Calculated properties

crystal  space group  system  functional  remark  result
Y13La3O24  C2, #5  n-type conduction  r²SCAN + SOC  -  maximum PF/τ at 300 K 3.1 ×10¹⁰ W/(m K² s); maximum PF/τ at 600 K 7.6 ×10¹⁰ W/(m K² s); maximum PF/τ at 900 K 11 ×10¹⁰ W/(m K² s)
GaRh2Ta2Sb  I-42d, #122  hole-type charge carriers  HSE06 + SOC  -  maximum PF/τ at 300 K 12 ×10¹⁰ W/(m K² s); maximum PF/τ at 600 K 32 ×10¹⁰ W/(m K² s); maximum PF/τ at 900 K 45 ×10¹⁰ W/(m K² s)
SrZrSiO5  C2/c  electrons  r²SCAN + SOC  -  maximum power factor divided by relaxation time at 300 K with a Seebeck coefficient magnitude of at least 100 μV/K 5.4 ×10¹⁰ W/(m K² s)
ZrVO4F  C2/m  holes  HSE06 + SOC  The holes are so heavy that they may hop rather than move in bands, which the calculation assumes  maximum PF/τ at 300 K 12 ×10¹⁰ W/(m K² s); maximum PF/τ at 600 K 12 ×10¹⁰ W/(m K² s); maximum PF/τ at 900 K 10 ×10¹⁰ W/(m K² s)
NdCsO2  P6_3/mmc, #194  hole-type charge carriers  hybrid DFT (HSE06)  -  maximum PF/τ at 300 K 30 ×10¹⁰ W/(m K² s); maximum PF/τ at 600 K 42 ×10¹⁰ W/(m K² s); maximum PF/τ at 900 K 44 ×10¹⁰ W/(m K² s)
YF3  Cmcm, #63  n-type conduction  HSE06 + SOC  -  maximum PF/τ at 300 K 5.0 ×10¹⁰ W/(m K² s); maximum PF/τ at 600 K 14 ×10¹⁰ W/(m K² s); maximum PF/τ at 900 K 26 ×10¹⁰ W/(m K² s)
Ga2InAg3Se6  I-4, #82  hole-type charge carriers  r²SCAN + SOC  The undoped crystal's own electrons and holes change the coefficient by 10 μV/K or more up to 10¹⁹ per cm³ at 900 K, and the second set's often at heavier doping and lower temperature too. Those values, of which some even have their sign reversed, hang on the gap, and on giving electrons and holes the same relaxation time. r2SCAN usually makes a gap too narrow. HSE06 gives these bands a gap of 1.21 eV  maximum power factor divided by relaxation time at 300 K with a Seebeck coefficient magnitude of at least 100 μV/K 5.5 ×10¹⁰ W/(m K² s)
CuAg2PS4  I-4, #82  hole-type charge carriers  HSE06 + SOC  -  maximum PF/τ at 300 K 32 ×10¹⁰ W/(m K² s); maximum PF/τ at 600 K 61 ×10¹⁰ W/(m K² s); maximum PF/τ at 900 K 71 ×10¹⁰ W/(m K² s)
rhombohedral BaCN2  -  n-type conduction  HSE06 + SOC  -  maximum PF/τ at 300 K 3.8 ×10¹⁰ W/(m K² s); maximum PF/τ at 600 K 9.7 ×10¹⁰ W/(m K² s); maximum PF/τ at 900 K 15 ×10¹⁰ W/(m K² s)
KCN  Pmmn  electrons  r²SCAN + SOC  -  maximum PF/τ at 300 K 8.1 ×10¹⁰ W/(m K² s); maximum PF/τ at 600 K 25 ×10¹⁰ W/(m K² s); maximum PF/τ at 900 K 43 ×10¹⁰ W/(m K² s)
Sn4CaTe5  Immm, #71  hole-type charge carriers  HSE06 + SOC  -  maximum power factor divided by relaxation time at 300 K with a Seebeck coefficient magnitude of at least 100 μV/K 2.4 ×10¹⁰ W/(m K² s)
CeHf3O8  P1  holes  r²SCAN + SOC  -  maximum PF/τ at 300 K 10 ×10¹⁰ W/(m K² s); maximum PF/τ at 600 K 23 ×10¹⁰ W/(m K² s); maximum PF/τ at 900 K 28 ×10¹⁰ W/(m K² s)
Sr5CaSe6  C2/m  holes  HSE06 + SOC  -  maximum PF/τ at 300 K 6.2 ×10¹⁰ W/(m K² s); maximum PF/τ at 600 K 16 ×10¹⁰ W/(m K² s); maximum PF/τ at 900 K 30 ×10¹⁰ W/(m K² s)
C12H18BaN8O10  C2, #5  n-type conduction  r²SCAN + SOC  The electrons are so heavy that they may hop rather than move in bands, which the calculation assumes  maximum PF/τ at 300 K 6.2 ×10¹⁰ W/(m K² s); maximum PF/τ at 600 K 7.7 ×10¹⁰ W/(m K² s); maximum PF/τ at 900 K 7.1 ×10¹⁰ W/(m K² s)
monoclinic Dy2O3  C2/m, #12  n-type conduction  r²SCAN + SOC  -  maximum PF/τ at 300 K 4.1 ×10¹⁰ W/(m K² s); maximum PF/τ at 600 K 12 ×10¹⁰ W/(m K² s); maximum PF/τ at 900 K 20 ×10¹⁰ W/(m K² s)
La2O3  R-3c  electrons  r²SCAN + SOC  -  maximum PF/τ at 300 K 4.0 ×10¹⁰ W/(m K² s); maximum PF/τ at 600 K 14 ×10¹⁰ W/(m K² s); maximum PF/τ at 900 K 25 ×10¹⁰ W/(m K² s)